DFT results

According to r²SCAN, ZnInSn [P-1, No. 2] has an imaginary dielectric function ε_2 (interband only) at 0.5 eV of 137, an imaginary dielectric function ε_2 (interband only) at 0.75 eV of 106, an imaginary dielectric function ε_2 (interband only) at 1 eV of 72, an imaginary dielectric function ε_2 (interband only) at 1.25 eV of 54, an imaginary dielectric function ε_2 (interband only) at 1.5 eV of 43 and an imaginary dielectric function ε_2 (interband only) at 2 eV of 23.

According to r²SCAN, SrLaSn6 [P4/mmm, No. 123] has an imaginary dielectric function ε_2 (interband only) at 0.5 eV of 83, an imaginary dielectric function ε_2 (interband only) at 0.75 eV of 77, an imaginary dielectric function ε_2 (interband only) at 1 eV of 70, an imaginary dielectric function ε_2 (interband only) at 1.25 eV of 49, an imaginary dielectric function ε_2 (interband only) at 1.5 eV of 38 and an imaginary dielectric function ε_2 (interband only) at 2 eV of 19.

At the r²SCAN level, Au6Sn2Sb [C2/m, No. 12] shows an imaginary dielectric function ε_2 (interband only) at 3 eV of 10 and an imaginary dielectric function ε_2 (interband only) at 5 eV of 5.3.

At the r²SCAN level, MgRhIr2 [Imm2, No. 44] shows an imaginary dielectric function ε_2 (interband only) at 3 eV of 18 and an imaginary dielectric function ε_2 (interband only) at 5 eV of 6.0.

At the r²SCAN level, TiTa5W6 [Immm, No. 71] shows an imaginary dielectric function ε_2 (interband only) at 0.5 eV of 40, an imaginary dielectric function ε_2 (interband only) at 0.75 eV of 18, an imaginary dielectric function ε_2 (interband only) at 1 eV of 18, an imaginary dielectric function ε_2 (interband only) at 1.25 eV of 19, an imaginary dielectric function ε_2 (interband only) at 1.5 eV of 20 and an imaginary dielectric function ε_2 (interband only) at 2 eV of 14.

At the r²SCAN level, Rh2CrGe [I4/mmm, No. 139] shows an imaginary dielectric function ε_2 (interband only) at 3 eV of 21 and an imaginary dielectric function ε_2 (interband only) at 5 eV of 9.7.

At the r²SCAN level, Nb3NiAl3Si2 [P-62m, No. 189] shows an imaginary dielectric function ε_2 (interband only) at 3 eV of 17 and an imaginary dielectric function ε_2 (interband only) at 5 eV of 15.

According to r²SCAN, Sc3Zn2Al [Cmmm] has an imaginary dielectric function ε_2 (interband only) at 3 eV of 13 and an imaginary dielectric function ε_2 (interband only) at 5 eV of 6.8.

According to r²SCAN, NdRhSi3 [I4mm, No. 107] has an imaginary dielectric function ε_2 (interband only) at 3 eV of 18 and an imaginary dielectric function ε_2 (interband only) at 5 eV of 9.3.

At the r2SCAN+rVV10 level, Mg2In5Bi4 [P2/m, No. 10] shows an imaginary dielectric function ε_2 (interband only) at 3 eV of 14 and an imaginary dielectric function ε_2 (interband only) at 5 eV of 2.3.

At the r²SCAN level, SrAl3Ge3 [R-3, No. 148] shows an imaginary dielectric function ε_2 (interband only) at 3 eV of 14 and an imaginary dielectric function ε_2 (interband only) at 5 eV of 13.

According to r²SCAN, La2Au4SnGe3 [P-4m2, No. 115] has an imaginary dielectric function ε_2 (interband only) at 0.5 eV of 50, an imaginary dielectric function ε_2 (interband only) at 0.75 eV of 25, an imaginary dielectric function ε_2 (interband only) at 1 eV of 22, an imaginary dielectric function ε_2 (interband only) at 1.25 eV of 24, an imaginary dielectric function ε_2 (interband only) at 1.5 eV of 27 and an imaginary dielectric function ε_2 (interband only) at 2 eV of 21.

At the r²SCAN level, La3CuAl3Ge2 [P-62m, No. 189] shows an imaginary dielectric function ε_2 (interband only) at 0.5 eV of 25, an imaginary dielectric function ε_2 (interband only) at 0.75 eV of 15, an imaginary dielectric function ε_2 (interband only) at 1 eV of 27, an imaginary dielectric function ε_2 (interband only) at 1.25 eV of 42, an imaginary dielectric function ε_2 (interband only) at 1.5 eV of 29 and an imaginary dielectric function ε_2 (interband only) at 2 eV of 30.

At the r²SCAN level, Yb2Tl [Pnma, No. 62] shows an imaginary dielectric function ε_2 (interband only) at 3 eV of 8.3 and an imaginary dielectric function ε_2 (interband only) at 5 eV of 4.4.

At the r²SCAN level, Y2Pt4Ga3Sn [P-4m2, No. 115] shows an imaginary dielectric function ε_2 (interband only) at 0.5 eV of 68, an imaginary dielectric function ε_2 (interband only) at 0.75 eV of 50, an imaginary dielectric function ε_2 (interband only) at 1 eV of 37, an imaginary dielectric function ε_2 (interband only) at 1.25 eV of 29, an imaginary dielectric function ε_2 (interband only) at 1.5 eV of 25 and an imaginary dielectric function ε_2 (interband only) at 2 eV of 14.

At the r²SCAN level, SrPdIn4 [Cmcm, No. 63] shows an imaginary dielectric function ε_2 (interband only) at 3 eV of 8.6 and an imaginary dielectric function ε_2 (interband only) at 5 eV of 4.1.

At the r²SCAN level, CaPd4AuSn2 [R-3m, No. 166] shows an imaginary dielectric function ε_2 (interband only) at 3 eV of 11 and an imaginary dielectric function ε_2 (interband only) at 5 eV of 6.5.

At the r²SCAN level, MgHf3Zr2N6 [C2/m, No. 12] shows an imaginary dielectric function ε_2 (interband only) at 0.5 eV of 52, an imaginary dielectric function ε_2 (interband only) at 0.75 eV of 34, an imaginary dielectric function ε_2 (interband only) at 1 eV of 38, an imaginary dielectric function ε_2 (interband only) at 1.25 eV of 33, an imaginary dielectric function ε_2 (interband only) at 1.5 eV of 17 and an imaginary dielectric function ε_2 (interband only) at 2 eV of 6.0.

According to r²SCAN, ZrRu4Al3 [P4/mmm, No. 123] has an imaginary dielectric function ε_2 (interband only) at 3 eV of 15 and an imaginary dielectric function ε_2 (interband only) at 5 eV of 11.

At the r²SCAN level, MgAu6Zn2 [P-3m1, No. 164] shows an imaginary dielectric function ε_2 (interband only) at 3 eV of 6.2 and an imaginary dielectric function ε_2 (interband only) at 5 eV of 4.5.

According to r²SCAN, YPd8Pt4 [I4/mmm, No. 139] has an imaginary dielectric function ε_2 (interband only) at 3 eV of 14 and an imaginary dielectric function ε_2 (interband only) at 5 eV of 4.9.

According to r²SCAN, MgNbNi2 [Fm-3m] has an imaginary dielectric function ε_2 (interband only) at 0.5 eV of 64, an imaginary dielectric function ε_2 (interband only) at 0.75 eV of 30, an imaginary dielectric function ε_2 (interband only) at 1 eV of 22, an imaginary dielectric function ε_2 (interband only) at 1.25 eV of 16, an imaginary dielectric function ε_2 (interband only) at 1.5 eV of 18 and an imaginary dielectric function ε_2 (interband only) at 2 eV of 26.

At the r²SCAN level, Ca2PdZn5 [Cmcm, No. 63] shows an imaginary dielectric function ε_2 (interband only) at 0.5 eV of 102, an imaginary dielectric function ε_2 (interband only) at 0.75 eV of 66, an imaginary dielectric function ε_2 (interband only) at 1 eV of 55, an imaginary dielectric function ε_2 (interband only) at 1.25 eV of 37, an imaginary dielectric function ε_2 (interband only) at 1.5 eV of 26 and an imaginary dielectric function ε_2 (interband only) at 2 eV of 15.

At the r²SCAN level, Ag3Zn4In [Pmma, No. 51] shows an imaginary dielectric function ε_2 (interband only) at 3 eV of 7.5 and an imaginary dielectric function ε_2 (interband only) at 5 eV of 2.4.